Computed values

With DFT (PBE), we obtain for orthorhombic tridymite (SiO2) (C2221, #20) a conventional cell volume (Z = 8) of 376.7 Å³.
Calculations on WMoC (R3m, #160) with PET-MAD-S 1.6 (machine-learned potential) yield a conventional cell volume (hexagonal axes, Z = 3) of 110.4 Å³ and a volume per atom of 12.26 Å³.
Calculations on ZrAuGe2 (P4/mmm, #123) with DFT (PBEsol) yield a conventional cell volume (4 atoms) of 69.66 Å³.
With DFT (r2SCAN), we obtain for MgBi2O6 (C2/m, #12) a conventional cell volume (18 atoms) of 245.9 Å³.
Calculations on PdVSiO5 (Cmme) with r2SCAN+U yield a conventional cell volume of 375.4 Å³ and a number of atoms in the cell of 32.
With DFT (r2SCAN), we obtain for BaY3Si4 (Pmmn) a conventional cell volume (16 atoms) of 413.9 Å³.
With DFT (PBEsol), we obtain for LaYTl2Te3S (Pm, #6) a conventional cell volume (8 atoms) of 263.4 Å³.
Calculations on CsGeBrI2 (P4/mmm, #123) with DFT (PBEsol) yield a conventional cell volume of 189.1 Å³, a number of atoms in the cell of 5 and a volume per atom of 37.81 Å³.
Calculations on Cu4In4Se7S (Imm2, #44) with SG4 yield a conventional cell volume of 755.9 Å³, a number of formula units Z of 2 and a volume per atom of 23.62 Å³.
With GFN1-xTB (tight binding), we obtain for Ga4NP2As (R3m, #160) a conventional cell volume (hexagonal axes, 24 atoms) of 492.3 Å³.
With DFT (r2SCAN), we obtain for Li2B4O7 (I41cd) a conventional cell volume of 937.0 Å³, a number of formula units Z of 8 and a volume per atom of 9.010 Å³.
Calculations on KNaLiAs (R3m, #160) with DFT (LDA) yield a conventional cell volume (hexagonal axes) of 311.6 Å³ and a number of atoms in the cell of 12.
Calculations on TaVSe5 (I4mm, #107) with PET-MAD-S 1.6 (machine-learned potential) yield a conventional cell volume of 517.4 Å³, a number of formula units Z of 2 and a volume per atom of 36.96 Å³.
Calculations on LaNi2GeAs (P4/nmm) with DFT (r2SCAN) yield a conventional cell volume of 168.9 Å³ and a number of atoms in the cell of 10.
With DFT (r2SCAN), we obtain for Cu4ZrS4 (I-42m, #121) a conventional cell volume (18 atoms) of 330.3 Å³.
Calculations on AcTeSe (Immm, #71) with r2SCAN+rVV10 yield a conventional cell volume of 409.8 Å³ and a number of atoms in the cell of 12.
Calculations on Ti4Ga2Sn5Ge (Cm) with MACE-MPA-0 (machine-learned potential) yield a conventional cell volume of 454.3 Å³ and a number of atoms in the cell of 24.
With DFT (LDA), we obtain for D03 Fe3Al a conventional cell volume (16 atoms) of 173.3 Å³.
Calculations on HgZnTe2 (Pna21, #33) with r2SCAN+rVV10 yield a conventional cell volume of 498.7 Å³ and a number of formula units Z of 4.
Calculations on Mg3Pb4S7 (R-3m, #166) with hybrid DFT (HSE06) yield a conventional cell volume (hexagonal axes) of 944.7 Å³ and a number of atoms in the cell of 42.
With MACE-MPA-0 (machine-learned potential), we obtain for CdHgZnS3 (P3m1, #156) a conventional cell volume of 146.8 Å³, a number of atoms in the cell of 6 and a volume per atom of 24.47 Å³.
Calculations on CdAg2SnTe4 (I-42m, #121) with MACE-MPA-0 (machine-learned potential) yield a conventional cell volume (16 atoms) of 561.0 Å³ and a volume per atom of 35.06 Å³.
With DFT (r2SCAN), we obtain for La3Co2Sn4Sb3 (Cmmm) a conventional cell volume of 597.4 Å³ and a number of formula units Z of 2.
With hybrid DFT (HSE06), we obtain for MgAgZn2S4 (Ama2, #40) a conventional cell volume of 684.3 Å³ and a number of formula units Z of 4.